First-principles data

compound, space group, functional, remark, result
In₅NP₂As₂, "R3m, #160", CHGNet 0.3.0 (machine-learned potential), -, "unit cell volume (hexagonal axes, 30 atoms) 751.9 Å³"
Cr₂Ni₃Pt₃, "Fmmm, #69", HSE, doubtful: the cell isn't fully relaxed, unit cell volume (Z = 4) 444.5 Å³
Mg₃Ir₂RhSn₃, "P6̄2m, #189", PET-OMAD-S (machine-learned potential), -, unit cell volume 157.6 Å³; number of atoms in the cell 9; volume per atom 17.51 Å³
KN₃, "R3̄m, #166", r²SCAN, -, unit cell volume (hexagonal axes) 243.1 Å³; number of atoms in the cell 12
HoBr2F, P63/mmc, HSE06+D3, -, unit cell volume (8 atoms) 180.8 Å³
CaPtAs, "I4₁md, #109", r²SCAN, -, unit cell volume 254.8 Å³; number of atoms in the cell 12
LiAgInGaS₄, "C2, #5", PET-OMAD-S (machine-learned potential), -, unit cell volume (Z = 2) 348.2 Å³; volume per atom 21.76 Å³
Cd2ZnHgSe2Te2, Cm, Stillinger-Weber (force field), -, unit cell volume 939.6 Å³; number of formula units Z 4
Ti₂NbRu₃, "Amm2, #38", GGA-PBEsol, -, unit cell volume (Z = 2) 177.3 Å³
K₄H₃I, "Pm3̄m, #221", PET-OMAD-S (machine-learned potential), -, unit cell volume 254.1 Å³; number of atoms in the cell 8
LaZnAl, "Pnma, #62", GGA-PBEsol, -, unit cell volume (12 atoms) 265.9 Å³; volume per atom 22.16 Å³
K₈Sr₈BiV₇O₃₂, "P1, #1", r²SCAN, -, unit cell volume 880.3 Å³; number of atoms in the cell 56